* Zn2MgAl2 (I4/mmm): r2SCAN mean density of states in a window of roughly ±0.2 eV centred on E_F 0.248 states/eV per atom, Drude ħω_p (rms average over x, y and z) 7.119 eV, basal-plane Drude plasma energy ħω_p 8.176 eV, Drude plasma energy ħω_p along the c axis 4.283 eV, directionally averaged resistivity–mean free path product 12.36 10⁻¹⁶ Ω m², resistivity–mean free path product in the basal plane 9.482 10⁻¹⁶ Ω m²
* Fe₂LaP₂ (No. 139): r2SCAN average linear thermal expansion coefficient at 300 K 11.1 ×10⁻⁶ K⁻¹, mean coefficient of linear thermal expansion from 300 to 1000 K 11.8 ×10⁻⁶ K⁻¹, full-QHA average linear expansion coefficient α at 300 K 11.6 ×10⁻⁶ K⁻¹, electronic thermal expansion coefficient α_el -0.1 ×10⁻⁶ K⁻¹, average Gruneisen parameter at 300 K 1.36, thermal pressure coefficient at 300 K 3.0 MPa/K